Computed values

Calculations on cubic Mg2RhPt [Fm-3m] with DFT-r2SCAN yield a volume per atom of 15.0 Å³/atom.

Calculations on trigonal TiV3In2C2 [P3m1] with optB88-vdW yield a N(E) within ~0.2 eV of E_F of 0.743 states/eV per atom.

Calculations on orthorhombic Sc3RuIr2Ge3 [Amm2] with DFT-r2SCAN yield a 3d-projected local density of states at the Fermi level per eV per scandium atom of 0.33, a 4d-projected local density of states at the Fermi level per eV per ruthenium atom of 0.56, a 5d-projected local density of states at the Fermi level per eV per iridium atom of 0.30, a 4s-projected local density of states at the Fermi level per eV per germanium atom of 0.013 and a 4p-projected local density of states at the Fermi level per eV per germanium atom of 0.23.

With r²SCAN+SOC, we obtain for a neutral Zn-on-Zr antisite (next to 1 Hf, 12 Zn and 3 Zr) in HfZr2NbZn8 [Cm] (36-atom cell) a N(E) within ~0.4 eV of E_F of 0.738 states/eV per atom.